First-principles data

Task: estimate the r²SCAN result for Ba3Ga3Ge2 (barium gallium germanide) (Cmcm).
Answer: partial DOS of Ba 5d states at E_F per eV and Ba atom 0.34, partial DOS of Ga 4s states at E_F per eV and Ga atom 0.024, partial DOS of Ga 4p states at E_F per eV and Ga atom 0.24, partial DOS of Ge 4s states at E_F per eV and Ge atom 0.014 and partial DOS of Ge 4p states at E_F per eV and Ge atom 0.11